Calculations on Pd2Te3(10-11) surface (space group P-3m1) (Te termination above Pd and Te) with r2SCAN+rVV10 yield a surface energy γ̄ (mean of top and bottom surfaces) of 0.69 J m-2 and a tensile surface stress averaged over both faces and all in-plane directions of 1.5 N/m.

With r²SCAN, we obtain for TiRh4Ga3(001) surface (space group P4/mmm) (half a plane of Ga termination above 2 Rh) a surface energy γ̄ (mean of top and bottom surfaces) of 1.56 J m-2 and a tensile surface stress averaged over both faces and all in-plane directions of 0.7 N/m.

Calculations on ordered ZnTe0.5Se0.5(30-1) surface (space group Cm) (Zn3Te2Se2 termination above Zn and, on the other side, Zn termination above Zn3Te2Se2) with r2SCAN+rVV10 yield a surface energy γ̄ (mean of top and bottom surfaces) of 0.49 J m-2 and a tensile surface stress averaged over both faces and all in-plane directions of 0.4 N/m.

With r²SCAN, we obtain for V5W3(110) surface (space group Cmmm) (2 V termination above VW and, on the other side, VW termination above VW and VW) a surface energy γ̄ (mean of top and bottom surfaces) of 3.28 J m-2 and a tensile surface stress averaged over both faces and all in-plane directions of 2.0 N/m.

With r²SCAN, we obtain for the (001) surface of MgZnSi2P4 (space group I-4) (ending in half a plane of P over ZnSi and, on the other side, ending in half a plane of P over MgSi) a surface energy γ̄ (mean of top and bottom surfaces) of 1.21 J m-2, an energy of occupied surface states above the valence band maximum of 0.66 eV, a surface LUMO depth below the bulk conduction band minimum of 0.43 eV and a tensile surface stress averaged over both faces and all in-plane directions of 1.4 N/m.

Calculations on the (20-1) surface of La4B2CI5 (space group C2/m) (ending in I (out of La2I) over LaI, I, La, C, C, La, I, I, LaI, La2I and I and, on the other side, ending in I over 2 La (out of La2I) and I) with r2SCAN+rVV10 yield a surface energy γ̄ (mean of top and bottom surfaces) of 0.32 J m-2 and a tensile surface stress averaged over both faces and all in-plane directions of -0.1 N/m.

Calculations on ordered In0.75Ga0.25Sb(210) surface (space group P-43m) (half a plane of Sb termination above 2 In and, on the other side, half a plane of Sb termination above Sb and InGa) with r2SCAN+rVV10 yield a surface energy γ̄ (mean of top and bottom surfaces) of 0.74 J m-2 and a tensile surface stress averaged over both faces and all in-plane directions of 1.0 N/m.

With r²SCAN, we obtain for TiAl3-type Pd3In(101) surface (Pd termination above Pd and In and, on the other side, Pd termination above In) a surface energy γ̄ (mean of top and bottom surfaces) of 1.61 J m-2 and a tensile surface stress averaged over both faces and all in-plane directions of 1.3 N/m.

Calculations on Sc4ZrO(100) surface (space group C2/c) (Sc termination above Zr and, on the other side, Sc termination above O) with r²SCAN yield a surface energy γ̄ (mean of top and bottom surfaces) of 1.43 J m-2 and a tensile surface stress averaged over both faces and all in-plane directions of 1.2 N/m.

Calculations on Lu6FeSb2(11-20) surface (space group P-62m) (2 Lu termination above FeSb2 and, on the other side, Lu termination above 2 Lu) with r²SCAN yield a surface energy γ̄ (mean of top and bottom surfaces) of 1.05 J m-2 and a tensile surface stress averaged over both faces and all in-plane directions of 0.9 N/m.

Calculations on MgAu2(010) surface (space group Cmcm) (Au termination above Au and, on the other side, Mg termination above Au) with r²SCAN yield a surface energy γ̄ (mean of top and bottom surfaces) of 1.06 J m-2 and a tensile surface stress averaged over both faces and all in-plane directions of 1.6 N/m.

With r²SCAN, we obtain for Ba2Sr3InAl5(10-11) surface (space group P-6m2) (BaAl termination above 2 Sr and, on the other side, Al termination above Sr) a surface energy γ̄ (mean of top and bottom surfaces) of 0.70 J m-2 and a tensile surface stress averaged over both faces and all in-plane directions of 0.5 N/m.

With r²SCAN, we obtain for TiV3O9(10-1) surface (space group C2/c) (O termination above O) a surface energy γ̄ (mean of top and bottom surfaces) of 0.45 J m-2 and a tensile surface stress averaged over both faces and all in-plane directions of 1.4 N/m.

Calculations on AgCuHgSnSe4(110) surface (space group I-4) (CuSnSe2 termination above Se and, on the other side, Se termination above AgHg) with r2SCAN+rVV10 yield a surface energy γ̄ (mean of top and bottom surfaces) of 0.49 J m-2 and a tensile surface stress averaged over both faces and all in-plane directions of 0.4 N/m.

With r²SCAN, we obtain for MgNb2O4(011) surface (space group Pbcm) (Nb termination above 2 O and, on the other side, 2 O termination above MgNb) a surface energy γ̄ (mean of top and bottom surfaces) of 2.23 J m-2 and a tensile surface stress averaged over both faces and all in-plane directions of 2.0 N/m.

Calculations on L12 zirconium trialuminide(100) surface (space group Pm-3m) (ZrAl termination above 2 Al and, on the other side, 2 Al termination above ZrAl) with r²SCAN yield a surface energy γ̄ (mean of top and bottom surfaces) of 1.55 J m-2 and a tensile surface stress averaged over both faces and all in-plane directions of 2.2 N/m.

With r²SCAN, we obtain for NdPt2(111) surface (space group Fd-3m) (half a plane of Nd termination above Pt and, on the other side, half a plane of Nd termination above 3 Pt) a surface energy γ̄ (mean of top and bottom surfaces) of 1.53 J m-2 and a tensile surface stress averaged over both faces and all in-plane directions of 1.5 N/m.

With r²SCAN, we obtain for Pt2PdAl(010) surface (space group Fmmm) (Pd2Al2 termination above Pt and, on the other side, Pt termination above 2 Pt) a surface energy γ̄ (mean of top and bottom surfaces) of 1.93 J m-2 and a tensile surface stress averaged over both faces and all in-plane directions of 2.1 N/m.

Calculations on CoBe5(111) surface (space group F-43m) (Be termination above Be and Co and, on the other side, 3 Be termination above Co) with r²SCAN yield a surface energy γ̄ (mean of top and bottom surfaces) of 2.30 J m-2 and a tensile surface stress averaged over both faces and all in-plane directions of -0.1 N/m.

With r²SCAN, we obtain for Ta2FeB2(110) surface (space group P4/mbm) (half a plane of B termination above Ta and, on the other side, half a plane of B termination above Ta2B2) a surface energy γ̄ (mean of top and bottom surfaces) of 3.72 J m-2 and a tensile surface stress averaged over both faces and all in-plane directions of 3.7 N/m.

Calculations on CrThS3(001) surface (space group Pnma) (2 S termination above S) with r²SCAN yield a surface energy γ̄ (mean of top and bottom surfaces) of 0.90 J m-2 and a tensile surface stress averaged over both faces and all in-plane directions of 1.7 N/m.

Calculations on the (11-20) surface of Ni2Si (space group P-62m) (ending in Ni over 3 Si and, on the other side, ending in 2 Ni over Ni) with r²SCAN yield a surface energy γ̄ (mean of top and bottom surfaces) of 2.50 J m-2 and a tensile surface stress averaged over both faces and all in-plane directions of 2.6 N/m.

With r²SCAN, we obtain for TaW8Mo3(20-1) surface (space group C2/m) (half a plane of W termination above Mo and Ta and, on the other side, half a plane of W termination above W, W, W, Mo and W) a surface energy γ̄ (mean of top and bottom surfaces) of 3.95 J m-2 and a tensile surface stress averaged over both faces and all in-plane directions of 3.3 N/m.

With r²SCAN, we obtain for La3Os2O10(111) surface (space group C2/m) (half a plane of O termination above O, O, La, OsO, O and O and, on the other side, half a plane of O termination above O, La, OsO, O and O) a surface energy γ̄ (mean of top and bottom surfaces) of 0.84 J m-2 and a tensile surface stress averaged over both faces and all in-plane directions of 0.5 N/m.

Calculations on A15 Nb3Pt(110) surface (Nb termination above Pt and, on the other side, Nb termination above Nb and Pt) with r²SCAN yield a surface energy γ̄ (mean of top and bottom surfaces) of 2.76 J m-2 and a tensile surface stress averaged over both faces and all in-plane directions of 1.7 N/m.

Calculations on zinc-blende magnesium telluride(210) surface (half a plane of Te termination above Mg) with r2SCAN+rVV10 yield a surface energy γ̄ (mean of top and bottom surfaces) of 0.66 J m-2, an energy of occupied surface states above the valence band maximum of 1.42 eV and a tensile surface stress averaged over both faces and all in-plane directions of 0.5 N/m.

With r2SCAN+rVV10, we obtain for La6Sb5Te(010) surface (space group C2/m) (La2SbTe termination above La2Sb2 and, on the other side, La2Sb2 termination above La2Sb2) a surface energy γ̄ (mean of top and bottom surfaces) of 1.11 J m-2 and a tensile surface stress averaged over both faces and all in-plane directions of 0.8 N/m.